First-principles data

At the r²SCAN + SOC level, holes in ramsdellite TiO2 (Pnma) shows a peak thermoelectric power factor per relaxation time at 300 K for a thermopower magnitude of 100 μV/K or more of 11 ×10¹⁰ W/(m K² s). At the DFT (r2SCAN) level, CaO6Ru2 (P-31m, trigonal) (T/K = 600) shows a median speed of heat-carrying phonons along the highest-κ direction of 2.3 km/s and a median τ of heat-carrying phonons along the κ_max direction of 3.2 ps. At the DFT (r2SCAN) level, La3BiO7 (Cmcm) (at 300 K) shows a third-order anharmonic force in classically sampled thermal configurations as a percent of the harmonic force of 15, a four-phonon scattering as a percentage of all scattering of heat-carrying phonons of 15 and a coherence contribution to lattice thermal conductivity in percent of 14. According to r²SCAN+U, CaFeO6Te (P-31c, trigonal) has a number of 2p electrons per oxygen atom in filled states of 5.0 and an O 2p-band center vs. VBM (occupied states) of -2.88 eV.